Computed values

triclinic C₁₇H₁₅CuNO₄ in #2 by r²SCAN+rVV10 shifted to the HSE06 gap => refractive index for 589 nm light polarised at an angle of 29° to the a-axis 1.54, principal index of refraction at λ = 589 nm with vibration direction 21° from c 1.84, principal refractive index at 589 nm (36° from b) 1.97
triclinic C₁₂H₂₄CoN₁₈O₁₀ in #2 by r²SCAN+rVV10 shifted to the HSE06 gap => principal refractive index at 589 nm (17° from b) 1.44, refractive index for 589 nm light polarised at an angle of 50° to the a-axis 1.74, principal index of refraction at λ = 589 nm with vibration direction 35° from c 1.95
trigonal KTlHgF₆ in #149 by r²SCAN shifted to the HSE06 gap => no(589 nm) 1.56, refractive index nc at 589 nm 1.51
monoclinic Cs₃Ce₂AgS₆ in #12 by r²SCAN+rVV10 shifted to the HSE06 gap => refractive index at 589 nm for light polarized nearly perpendicular to the ab plane 2.48, b-axis refractive index at 589 nm 3.28, refractive index for 589 nm light polarised at an angle of 6° to the a-axis 3.65